Computed values

Task: estimate the r²SCAN+rVV10 result for Bi2MgS4 [R-3m].
Answer: cell volume V (hexagonal axes) 498.8 Å³ and number of formula units Z 3

Task: estimate the r²SCAN+rVV10 result for Cs2NaSbSe4 [I-42m].
Answer: cell volume V 551.2 Å³ and number of atoms in the cell 16

Task: estimate the r2SCAN meta-GGA result for Sc2Zr2As3S [P4/mmm].
Answer: unit cell volume (8 atoms) 158.2 Å³

Q: What does MACE-MPA-0 (machine-learned potential) give for Hf2S3 [C2/m]?
A: The unit cell volume (20 atoms) is 388.6 Å³.

Task: estimate the r2SCAN meta-GGA result for MnScZn11 [C2/m].
Answer: unit cell volume 385.6 Å³ and number of formula units Z 2

Q: What does r²SCAN+rVV10 give for VTe (vanadium monotelluride) [P4/nmm]?
A: The volume of the conventional unit cell is 101.8 Å³, the number of formula units Z is 2 and the volume per atom is 25.44 Å³.

Q: What does DFT-LDA give for Ti3RhAl3Sn2 [P-62m]?
A: The unit cell volume (Z = 1) is 153.5 Å³.

Q: What does DFT (PBE) give for Ge2O8SiW [P3]?
A: The unit cell volume is 247.6 Å³ and the number of atoms in the cell is 12.

Q: What does r2SCAN meta-GGA give for H3Ta2 [Fdd2]?
A: The unit-cell volume is 345.2 Å³, the number of atoms in the cell is 40 and the volume per atom is 8.630 Å³.

Task: estimate the r2SCAN meta-GGA result for ordered LaIn0.2Ga0.8 [P4/mmm].
Answer: unit-cell volume (10 atoms) 276.2 Å³

Task: estimate the HSE06 hybrid DFT result for AsIn3NP [Cm].
Answer: cell volume (Z = 2) 270.3 Å³ and volume per atom 22.53 Å³

Q: What does r2SCAN meta-GGA give for BiF5Zn [C2/c]?
A: The volume of the conventional unit cell is 456.4 Å³ and the number of atoms in the cell is 28.

Q: What does r²SCAN+rVV10 give for ZrSi (zirconium monosilicide) [Fm-3m]?
A: The unit-cell volume is 156.8 Å³ and the number of atoms in the cell is 8.

Q: What does PBE+rVV10L give for ReSTe [P63mc]?
A: The cell volume V (6 atoms) is 124.9 Å³ and the volume per atom is 20.82 Å³.

Task: estimate the r²SCANh result for Tl2Ag2HgZn3As4Se12 [C2].
Answer: volume of the unit cell 1272 Å³ and number of formula units Z 2

Task: estimate the DFT (PBEsol) result for VFe3Mn2Ge2N2 [Fmm2] (remark: doubtful).
Answer: volume of the unit cell (Z = 4) 423.2 Å³